CsV4Se8O24Cl [I4]
functional: r2SCAN+U
magnetic moment on the vanadium atom: 0.72 μ_B

Pd7Cu4Zn [P-3m1]
functional: DFT (r2SCAN)
product of resistivity and electron mean free path along the least favourable axis: 17.2 ×10⁻¹⁶ Ω m²

Ni2AuZn4 [I4/mmm]
functional: DFT (r2SCAN)
width of the hyperbolic frequency range: 0.00 eV
average interband dielectric loss factor ε″ over the 800–2500 nm band: 33

InGa2Sb3 [C222]
functional: DFT (r2SCAN)
density ρ: 5.553 g/cm^3
average nearest-neighbor distance: 2.693 Å
lattice constant a: 6.271 Å
unit-cell edge length b: 18.80 Å
c-axis lattice parameter: 6.285 Å
mean bond length between the Sb site and its 4 nearest neighbours: 2.719 Å

C3ClN [P21/m], at 4.5 GPa
functional: DSH
theoretical electronic band gap: 5.46 eV

AgInF4 [P21/c]
functional: DFT (r2SCAN)
E_hull: 18 meV/atom
cohesive energy of the solid: 3.72 eV atom⁻¹
density ρ: 5.65 g/cm^3

CaAg4Bi [F-43m]
functional: DFT (r2SCAN)
theoretical band gap in the presence of spin-orbit coupling: 0.00 eV

(011)-oriented SnGe3O8 surface [Immm], terminated by 2 O over 2 Ge, from the bulk band edges
functional: DFT (r2SCAN)
conduction band minimum below the vacuum level: 6.38 eV

Co2Ir3 [R-3m]
functional: DFT (r2SCAN)
unscreened Drude plasma energy: 6.51 eV
lowest bare plasma energy over all polarisations: 3.69 eV
−ε1/ε2 at 633 nm: 0.86
solar absorptance of an opaque sample: 23 %
visible transmittance T_vis at a film thickness of 10 nm: 13 %
width of the hyperbolic frequency range: 0.00 eV

Ga7Al3 [P-1]
functional: DFT (r2SCAN)
elastic tensor component C44: 19.6 GPa
elastic tensor component C55: 17.1 GPa
elastic tensor component C66: 19.3 GPa
elastic tensor component C14: 5.2 GPa
elastic tensor component C15: 0.9 GPa
elastic tensor component C16: -1.5 GPa

Al2SeS2 [I41md]
functional: r2SCAN+rVV10
E_hull: 20 meV/atom
cohesive energy of the solid: 4.42 eV atom⁻¹
density ρ: 2.72 g/cm^3

CsIF [I4/mmm]
functional: PET-MAD-S 1.6 (machine-learned potential)
remark: without LO-TO splitting
highest optical phonon frequency at Γ: 258 1/cm